Computed values

CuAlTiS4 (Imma) by r2SCAN -> solar absorptance αs (opaque) 66 %, visible transmittance T_vis at a film thickness of 10 nm 55 %, energy width ΔE of the hyperbolic window 0.00 eV, mean imaginary part of the interband dielectric function from 800 to 2500 nm 8.2